compound; symmetry; method; remark; magnetic moment per formula unit [μB]
Cl6CrRu; P-31m, no. 162; r2SCAN+U; the magnetic order is undecided; 0.00